Hg3TeS2 (Cc) was studied in r2SCAN with spin–orbit coupling (remark: The undoped crystal's own electrons and holes change the coefficient by 10 μV/K or more up to 10¹⁹ per cm³ at 300 K, up to 10²⁰ at 600 K and up to 10²⁰ at 900 K, and the second set's often at heavier doping and lower temperature too. Those values, of which some even have their sign reversed, hang on the gap, and on giving electrons and holes the same relaxation time. r2SCAN usually makes a gap too narrow), where its intrinsic thermopower along the third most conductive direction at 300 K equals -87 μV/K, its intrinsic thermopower along the third most conductive direction at 600 K equals -77 μV/K and its intrinsic thermopower along the third most conductive direction at 900 K equals -71 μV/K.
Zr3Pd4As4 (Pm) was studied in r2SCAN with spin–orbit coupling (remark: The undoped crystal's own electrons and holes change the coefficient by 10 μV/K or more up to 10²⁰ per cm³ at 300 K, up to 10²¹ at 600 K and up to 10²¹ at 900 K, and the second set's often at heavier doping and lower temperature too. Those values, of which some even have their sign reversed, hang on the overlap, and on giving electrons and holes the same relaxation time. r2SCAN can close a real gap. HSE06 gives these bands no gap), where its Seebeck coefficient S of the undoped material in its most conductive direction at 300 K equals -7 μV/K, its Seebeck coefficient S of the undoped material in its most conductive direction at 600 K equals -7 μV/K, its Seebeck coefficient S of the undoped material in its most conductive direction at 900 K equals -7 μV/K, its thermoelectric power of the undoped crystal along its second-best conducting axis at 300 K equals 3 μV/K, its thermoelectric power of the undoped crystal along its second-best conducting axis at 600 K equals 16 μV/K and its thermoelectric power of the undoped crystal along its second-best conducting axis at 900 K equals 29 μV/K.